DFT results

Calculations on BaGa (Pnma) with r2SCAN yield an interband ε2 (3 eV) of 12 and an interband ε2 (5 eV) of 5.0. With r2SCAN, we obtain for YPtSn (P-62m) an interband ε2 (3 eV) of 18 and an interband ε2 (5 eV) of 8.7. With r2SCAN, we obtain for MnCo₂CuN (P4/mmm) an interband ε2 (0.5 eV) of 28, an interband ε2 (0.75 eV) of 19, an interband ε2 (1 eV) of 18, an interband ε2 (1.25 eV) of 18, an interband ε2 (1.5 eV) of 18 and an interband ε2 (2 eV) of 17. With r2SCAN, we obtain for YAu3Zn3 (R-3) an interband ε2 (3 eV) of 14 and an interband ε2 (5 eV) of 5.9.